epsilon-W2C
functional: r2SCAN
unit cell volume (9 atoms): 112.7 Å³

cubic ordered AlSb0.75As0.25 (P-43m)
functional: PET-OMAD-S (machine-learned potential)
volume of the conventional unit cell: 219.8 Å³
number of atoms in the cell: 8

CdHg2Zn2S5 (Cm)
functional: Stillinger-Weber (force field)
volume of the unit cell: 456.3 Å³
number of formula units Z: 2

CuInGeS4 (I-4)
functional: PBEsol
conventional cell volume (14 atoms): 304.2 Å³

SrAlInSnO6 (R3)
functional: PET-OMat-S (machine-learned potential)
unit cell volume (hexagonal axes, 30 atoms): 446.8 Å³
volume per atom: 14.89 Å³

rhombohedral Ti3SiO8 (R-3)
functional: LDA
cell volume V (hexagonal axes): 315.4 Å³
number of atoms in the cell: 36
volume per atom: 8.762 Å³

cubic NbC
functional: PBE0
cell volume V (8 atoms): 88.24 Å³
volume per atom: 11.03 Å³

tetragonal ZrSnO4 (P-4m2)
functional: rigid-ion Morse (force field)
remark: doubtful
cell volume V: 65.68 Å³
number of atoms in the cell: 6
volume per atom: 10.95 Å³